F_O in NaPr(SeO4)2 (#2) (Wyckoff position 2i (0.44, 0.41, 0.18)) was studied in r2SCAN with HSE06 band edges (remark: 4f levels left out), where its (+/0) thermodynamic transition level above the valence band edge equals 2.73 eV, its (+/0) thermodynamic transition level below the conduction band edge equals 3.05 eV, its (0/-) thermodynamic transition level above the valence band edge equals 2.91 eV and its (0/-) thermodynamic transition level below the conduction band edge equals 2.87 eV.

Cu3(TeO3)2Br2 (#12) was studied in r2SCAN+U+rVV10, where its calculated direct gap Eg^dir equals 1.86 eV and its calculated band gap including spin-orbit coupling equals 1.67 eV.

Holes in SrIr2B2 (Fddd) was studied in HSE06 + spin-orbit coupling, where its Seebeck coefficient (1e+18 cm⁻³ doping, 300 K) equals 7 μV/K, its Seebeck coefficient (1e+19 cm⁻³ doping, 300 K) equals 7 μV/K, its Seebeck coefficient (1e+20 cm⁻³ doping, 300 K) equals 8 μV/K and its Seebeck coefficient (1e+21 cm⁻³ doping, 300 K) equals 18 μV/K.

Within LDA (VWN), Ti2CuGe (#123) is found to have a D(E) averaged from about 0.2 eV below to about 0.2 eV above EF of 1.021 states/eV per atom and an average Fermi velocity of 2.573 10⁵ m/s.

Ti6InBi (#200) was studied in PET-MAD-S 1.6 (machine-learned potential), where its B0 equals 99 GPa.

Within r2SCAN + spin-orbit coupling, Ga2Te5 (#36) (remark: The undoped crystal's own electrons and holes change the coefficient by 10 μV/K or more up to 10¹⁹ per cm³ at 900 K, and the second set's often at heavier doping and lower temperature too. Those values hang on the gap, and on giving electrons and holes the same relaxation time. r2SCAN usually makes a gap too narrow) is found to have an intrinsic Seebeck coefficient at 600 K of -174 μV/K and an intrinsic Seebeck coefficient at 900 K of -119 μV/K.

RbLuS2 (R-3m) was studied in r2SCAN+rVV10, where its modulus of elasticity in shear equals 33.0 GPa, its Young's modulus of elasticity equals 81.5 GPa, its ν equals 0.24, its density ρ equals 5.25 g cm⁻³, its bulk modulus −V(∂P/∂V) equals 51.4 GPa and its universal anisotropy index A^U equals 0.58.

Rh6CuGa5 (#65) was studied in DFT (r2SCAN), where its B0 equals 214 GPa.

AgFe(SeO4)2 (C2/m) was studied in r2SCAN+U and HSE06, where its frequency of the strongest IR mode equals 757 cm^-1, its integrated intensity of the strongest infrared absorption band equals 2169 km/mol, its total infrared absorption intensity equals 7917 km/mol and its highest longitudinal-optic (LO) polar mode frequency equals 959 cm^-1.

Sc6SbAs2P3 (#12) was studied in hybrid DFT (HSE06), where its calculated band gap including spin-orbit coupling equals 0.00 eV.

CaMgP2O7 (#2) was studied in DFT (r2SCAN), where its bulk-to-shear modulus ratio equals 1.66, its longitudinal speed of sound equals 6.70 km/s, its shear wave velocity equals 3.87 km/s, its Debye-averaged speed of sound equals 4.30 km/s, its T_Debye equals 567 K and its κph,min equals 1.6 W/m·K.

Within DFT (r2SCAN), HfTiZn2In (Amm2) is found to have a N(EF) of 0.47 per eV per atom.

Within DFT (r2SCAN), Sc2Ni3Si (#166) is found to have a Sc 3d orbital occupancy per atom of 2.0, an occupied Sc 3d band center relative to the Fermi level of -2.28 eV, a Ni 3d orbital occupancy per atom of 8.8, an occupied Ni 3d band center relative to the Fermi level of -2.32 eV, a Si 3p orbital occupancy per atom of 3.3 and an occupied Si 3p band center relative to the Fermi level of -4.06 eV.

Within hybrid DFT (HSE06), Ca2InO(OH)3 (R3m) is found to have a calculated direct gap Eg^dir of 2.10 eV.

The dilute limit of Sn doping in hexagonal MnPtGa (#194) was studied in DFT (r2SCAN) (remark: it replaces Ga; with a chemical potential of -0.45 eV for the replaced atom), where its enthalpy of dissolution of the solute from its elemental form equals 0.31 eV.

Within r2SCAN+rVV10, Cs2CdNp2Se6 (#12) is found to have a closest Np–Se contact distance of 2.83 Å, a closest Cd–Se contact distance of 2.86 Å and a closest Cs–Se contact distance of 3.58 Å.

Within hybrid DFT (HSE06), Ge on Hf's site in amorphous HfO2 (mean over sites) (remark: this method missed its lab check; a learned potential made the glass) is found to have an E_vert(+1→0) referenced to the valence band maximum of 2.46 eV, a vertical CTL (+1 → 0) depth from the CBM of 3.14 eV, an E_vert(-1→0) referenced to the valence band maximum of 1.58 eV, a vertical CTL (-1 → 0) depth from the CBM of 4.04 eV, an E_vert(-1→-2) referenced to the valence band maximum of 4.36 eV and a vertical CTL (-1 → -2) depth from the CBM of 1.25 eV.

Sr3BiP (#62) was studied in r2SCAN+rVV10 shifted to the HSE06 gap, where its calculated absorption onset relative to the band gap equals 0.12 eV, its E_onset (direct absorption, α = 10/μm) equals 2.12 eV, its linear absorption coefficient (direct transitions, 589 nm) equals 9.7 per μm and its ideal solar cell efficiency for a 0.5 μm thick absorber with direct absorption only equals 29.4 %.

half-Heusler TiPtGe (F-43m) was studied in r2SCAN + spin-orbit coupling (remark: The undoped crystal's own electrons and holes change the coefficient by 10 μV/K or more up to 10¹⁹ per cm³ at 900 K, and the second set's often at heavier doping and lower temperature too. Those values hang on the gap, and on giving electrons and holes the same relaxation time), where its equilibrium electron-hole pair density of the undoped crystal at 600 K equals 1.8e+16 cm⁻³ and its equilibrium electron-hole pair density of the undoped crystal at 900 K equals 9.5e+17 cm⁻³.

Ra2La2Cu2Ti2O11 (P4/mmm) was studied in r2SCAN+U, where its ΔHf equals -2.9 eV per atom.

BaAg2NpBr8 (#2) was studied in r2SCAN+rVV10, where its ΔHf equals -1.4 eV per atom.

TiSi2C3 (#156) was studied in DFT (r2SCAN), where its calculated lowest direct bandgap equals 1.501 eV.

Free carriers (electrons) in DyCuW2O8 (#2) was studied in r2SCAN + spin-orbit coupling (remark: The undoped crystal's own electrons and holes change the coefficient by 10 μV/K or more up to 10¹⁸ per cm³ at 900 K, and the second set's often at heavier doping and lower temperature too. Those values hang on the gap, and on giving electrons and holes the same relaxation time. r2SCAN usually makes a gap too narrow. In the DFT code and without spin-orbit coupling, HSE06 gives these bands a gap of 2.37 eV), where its maximum PF/τ at 300 K equals 9.7 ×10¹⁰ W/(m K² s), its maximum PF/τ at 600 K equals 20 ×10¹⁰ W/(m K² s) and its maximum PF/τ at 900 K equals 23 ×10¹⁰ W/(m K² s).

K2SrO2 (#164) was studied in SevenNet-l3i5 (machine-learned potential) (remark: doubtful: it relaxed to a cell whose proportions differ from the given one's by over 8%), where its lowest optical phonon frequency at Γ (imaginary shown as negative) equals 81.31 cm^-1.

Pb2CdSeTe2 (#44) was studied in r2SCAN+SOC (remark: doubtful: it includes the strain energy of another functional's geometry), where its ΔHf equals -0.4 eV per atom.

Within r2SCAN+rVV10, Cs2Li2P2Se6 (C2/m) is found to have an effective mass of electrons along the crystallographic b axis of 0.29 m_0, an electron mass parallel to the a-axis of 0.56 m_0 and an effective electron mass along c* of 16 m_0.

Within r2SCAN + spin-orbit coupling, YInSe2 (R3m) is found to have a magnitude of the valence-band spin splitting of 0.00 meV, a CB spin splitting of 0.00 meV and a conduction-band spin-splitting coefficient α of 0.12 eV Å.

Within DFT (r2SCAN), Ag2Au4Sn (#65) is found to have a ρλ product along the least favorable axis of 13.1 ×10⁻¹⁶ Ω m².

The (11-20) facet of BaMnO3 (#185) was studied in DFT (r2SCAN), where its surface energy equals 0.7 J/m2.

Within DFT (r2SCAN), Mg2HgBN3 (#139) is found to have an elastic tensor component C33 of 162.7 GPa, an elastic tensor component C44 of 36.13 GPa and a Poisson's ratio from the Hill-averaged bulk and shear moduli of 0.412.

Within DFT (r2SCAN), α-PbO2 is found to have an rms atomic displacement of lead per Cartesian direction at 0 K of 0.029 Å and an rms atomic displacement of oxygen per Cartesian direction at 0 K of 0.060 Å.

Within DFT (r2SCAN), CdBeS2 (Pmc21) is found to have a C44 of 31.3 GPa, a C55 of 26.9 GPa and a C66 of 24.5 GPa.